With r2SCAN, we obtain for monoclinic PtSiSb in P21/c an E_f of -0.5 eV per atom.
Calculations on tetragonal USbAs in P4/nmm with r2SCAN yield a volume-normalised absorption cross-section of a small spherical particle in water over 400–700 nm of 15 μm²/μm³ and a volume-normalised absorption cross-section of a small spherical particle in water over 700–1350 nm of 4.7 μm²/μm³.